First-principles data

Task: estimate the PBEsol result for the tin cadmium telluride Sn5CdTe6 (C2/m, #12) (+3% [010] uniaxial strain).
Answer: volume per atom 30.4 Å³/atom

Q: What does GFN1-xTB (tight binding) give for Ga4BAs5 (I-4m2, #119) (+2% axial strain along [100] at fixed cross-section) (remark: without LO-TO splitting)?
A: The ω_max(Γ) is 505 1/cm.